Simulation summary

At the DFT-PBEsol level, CdTi3N [#221] shows a cell volume of 70.70 Å³ and a number of atoms in the cell of 5.
According to HSE06+D3(BJ), As4Se5 [P21/m] has a cell volume (18 atoms) of 463.2 Å³.
According to DFT (r2SCAN), InZn2IrBa [#123] has a cell volume (5 atoms) of 124.2 Å³.
At the MACE-MPA-0 (machine-learned potential) level, Au3Mo [#166] shows a cell volume (hexagonal axes) of 207.2 Å³, a number of formula units Z of 3 and a volume per atom of 17.27 Å³.
According to DFT (r2SCAN), BaAu4Ga4 [I4/m] has a cell volume of 386.5 Å³, a number of formula units Z of 2 and a volume per atom of 21.47 Å³.
According to DFT (r2SCAN), Sc2FeIr5B2 [P4/mbm] has a cell volume (Z = 2) of 265.6 Å³.
According to DFT-PBEsol, chalcopyrite MgSiN2 has a cell volume of 169.8 Å³ and a number of formula units Z of 4.
According to DFT (r2SCAN), Ta6CN [#163] has a cell volume of 238.6 Å³ and a number of atoms in the cell of 16.
At the DFT-PBEsol level, Bi2SrO6 [#162] shows a cell volume of 143.6 Å³ and a number of formula units Z of 1.
According to MACE-MPA-0 (machine-learned potential), BiScO4 [#65] has a cell volume of 161.6 Å³, a number of formula units Z of 2 and a volume per atom of 13.46 Å³.
At the hybrid DFT (HSE06) level, Ti3ZrC2 [#6] shows a cell volume of 84.28 Å³ and a number of atoms in the cell of 6.
According to hybrid DFT (HSE06), InMgCuTe3 [#20] has a cell volume of 759.4 Å³ and a number of formula units Z of 4.